DFT results

a learned potential, harmonic, at constant volume, without any electrons' part, on a structure that the potential relaxed and DFT didn't gives HgTaHS2 (P-6m2, no. 187) (element: Ta) a constant-volume heat capacity C_V at 298 K (MLIP, harmonic approximation) of 93.0 J/(mol K). PET-OMat, harmonic, at constant volume, on a structure that the potential relaxed and DFT didn't predicts that Sr4TaP (strontium tantalum phosphide) (P-3m1, no. 164) has a constant-volume heat capacity C_V at 298 K (MLIP, harmonic approximation) of 145.8 J/(mol K). a learned potential, harmonic, at constant volume, without any electrons' part, on a structure that the potential relaxed and DFT didn't predicts that Ba2SrIr2O9 (barium strontium iridium oxide) (P6_3/mmc, no. 194) has a constant-volume heat capacity C_V at 298 K (MLIP, harmonic approximation) of 279 J/(mol K). PET-OMat, harmonic, at constant volume, on a structure that the potential relaxed and DFT didn't predicts that NiGaF5 (nickel gallium fluoride) (C222_1, no. 20) has a constant-volume heat capacity C_V at 298 K (MLIP, harmonic approximation) of 146.3 J/(mol K). PET-MAD, harmonic, at constant volume, on a structure that the potential relaxed and DFT didn't predicts that InGa3S6 (indium gallium sulfide) (P-31m, no. 162) has a constant-volume heat capacity C_V at 298 K (MLIP, harmonic approximation) of 225 J/(mol K). PET-MAD, harmonic, at constant volume, on a structure that the potential relaxed and DFT didn't predicts that YCoB2O6 (P2_12_12_1, no. 19) has a constant-volume heat capacity C_V at 298 K (MLIP, harmonic approximation) of 148 J/(mol K). PET-MAD, harmonic, at constant volume, on a structure that the potential relaxed and DFT didn't gives WCuSi (tungsten copper silicide) (C2/m, no. 12) a constant-volume heat capacity C_V at 298 K (MLIP, harmonic approximation) of 67.8 J/(mol K). a learned potential, harmonic, at constant volume, without any electrons' part, on a structure that the potential relaxed and DFT didn't gives scheelite-type LaAsO4 a constant-volume heat capacity C_V at 298 K (MLIP, harmonic approximation) of 109.8 J/(mol K).